Simulation summary

Fe2NF (space group R-3m) | revPBE (remark: another spin order may be lower) | magnetic moment 3.01 μB/formula unit
Na5V2N2F10 (space group P-1) | r²SCAN+U | net moment per formula unit 1.00 μB
VFe4 (space group P4_2/m) | r²SCAN | magnetic moment 7.6 μB per formula unit
Li5RuO4 (space group C2/m) | HSE (remark: other calculations of this phase find no net moment) | total spin moment per formula unit 3.0 μB
Zr5AlSb3 (space group P6_3/mcm) | r²SCAN | magnetic moment 0.00 μB/formula unit
Cd3Cr2O6 (space group C2/m) | r²SCAN+U (remark: the magnetic order is undecided) | net magnetic moment 6.00 μB per formula unit
tetragonal TaNi3 | r²SCAN | total magnetic moment 0.00 μB/formula unit
KNH2 (space group P21/m) | r²SCAN | net magnetic moment 0.00 μB per formula unit
BeZnGe2As4 (space group I-4) | r²SCAN | total magnetic moment per formula unit 0.00 μB
Pt3(NH3)2(As2)3 (space group P2_1/c) | rev-vdW-DF2 | magnetic moment 0.00 μB/formula unit
Eu3Fe5O12 (space group Ia-3d) | LDA | total spin moment per formula unit 12.96 μB
CsCuTe4 (space group P2_12_12_1) | r²SCAN+rVV10 | net moment 0.00 μB/formula unit
SnGe3O8 (space group Immm) | r²SCANh | magnetic moment 0.00 μB/formula unit
Pd15Se2 (space group Pmma) | r²SCAN (remark: the magnetic order is undecided) | M_tot 3.55 μB per formula unit
Mg3AsP (space group P3m1) | r²SCAN | magnetic moment 0.00 μB per formula unit
Cd2CoO4 (space group Fd-3m) | r²SCAN+U | magnetic moment 0.00 μB/formula unit